## UPd₂Al₃ (space group P6/mmm), neutral Pd vacancy (V_Pd)
r2SCAN meta-GGA results
energy of a vacancy of the most electronegative element: 2.49 eV
change of the net moment by a vacancy: 0.21 μB